Calculated properties

* TiRhSn (No. 194): HSE06 volume of the conventional unit cell 99.15 Å³, number of atoms in the cell 6
* LiCeTl4 (No. 164): PBE volume of the conventional unit cell (6 atoms) 165.9 Å³
* KNa2P (Pmmn): HSE06 volume of the conventional unit cell 224.7 Å³, number of formula units Z 2
* TbAu3In2 (No. 194): PBEsol volume of the conventional unit cell 246.6 Å³, number of atoms in the cell 12